First-principles data

Crystal & Symmetry & Case & Method & BEEF-vdW excess energy over the more stable structure reported for the trial [meV/atom] \\
\hline
AlLiO$_2$ & I$\bar{4}$2d & compare: structure & BEEF-vdW against the same structure & -22 \\